Task: estimate the r²SCAN+rVV10 result for SbSe2 [R-3m].
Answer: reflectance (450 nm) 43 %, reflectance (550 nm) 32 %, reflectance (633 nm) 30 % and reflectance (650 nm) 31 %

Q: What does HSE06 with spin–orbit coupling give for BaZnAsF [P4/nmm]?
A: The undoped Seebeck coefficient (600 K) is -355 μV/K and the undoped Seebeck coefficient (900 K) is -238 μV/K.

Q: What does DFT-r2SCAN give for TaNb2Ir [Ama2]?
A: The volume is 17.0 Å³/atom.

Task: estimate the r²SCAN+rVV10 with HSE06 band edges result for copper niobium sulfide (100) covered by strontium titanate (100).
Answer: valence offset (film less substrate) 0.04 eV and conduction offset (film less substrate) 0.79 eV

Task: estimate the r²SCAN+rVV10 result for amorphous Si13B62N14H11 (mass density 2.615 g cm⁻³) (remark: a learned potential made the glass).
Answer: Young's modulus 308.429 GPa, mean coordination 5.078, mean bond length 1.787 Å, formation energy -0.038 eV/atom and pressure 6.919 GPa

Task: estimate the MACE-MPA-0 (machine-learned potential) result for Ti6Cd2Cu [Fmmm].
Answer: volume 17.3 Å³/atom

Task: estimate the mBEEF result for C6H3F3 [C2/c] (at 6 GPa).
Answer: mean electron mass 3.31 m_e

Q: What does DFT-HSE06 give for ZnTcO3 [R3c]?
A: The theoretical band gap is 2.74 eV.

Task: estimate the DFT-r2SCAN result for HfZr2Bi [I-4].
Answer: quadrupole coupling size (Bi) 155 MHz and highest NQR line (Bi) 25.8 MHz

Task: estimate the DFT-r2SCAN result for BaMg11Al [C2/m].
Answer: shear modulus 26.4 GPa, Young's modulus 63.8 GPa, Poisson ratio 0.21, density 2.24 g/cm³, hydrostatic bulk modulus 36.8 GPa and universal anisotropy index 0.20

Q: What does PET-MAD-S 1.6 (machine-learned potential) give for Cs2Li3At5 [C2/m] (remark: doubtful: it relaxed to a cell whose proportions differ from the given one's by over 8%)?
A: The shear modulus (Hill average) is 4.22 GPa, the Young's modulus (Hill average) is 10.92 GPa, the Poisson's ratio (Hill average) is 0.295, the longitudinal speed of sound in a polycrystal is 1.701 km/s, the transverse speed of sound in a polycrystal is 0.918 km/s and the elastic Debye temperature is 86.18 K.

Q: What does r²SCAN+rVV10 give for (NH4)2TeBr6 [Fm-3m]?
A: The field gradient Vzz (Br) is 35.8 ×10²¹ V/m², the field gradient's asymmetry (Br) is 0.00, the quadrupole coupling size (Br) is 267 MHz and the highest NQR line (Br) is 133 MHz.

Task: estimate the DFT-HSE06 result for BSeF [P3m1].
Answer: theoretical band gap 4.05 eV

Q: What does DFT-r2SCAN give for TiNi15Zn4 [P4/mmm]?
A: The magnetisation is 0.31 T and the spin polarisation at Fermi level is -62 %.

Q: What does DFT-r2SCAN give for TiNbSnC [P63mc]?
A: The elastic constant (C11) is 247 GPa, the elastic constant (C12) is 117 GPa, the elastic constant (C13) is 108 GPa, the elastic constant (C33) is 283 GPa and the elastic constant (C44) is 104 GPa.

Task: estimate the DFT-r2SCAN result for YNp5P6 [C2/m].
Answer: energy of formation -1.61 eV/atom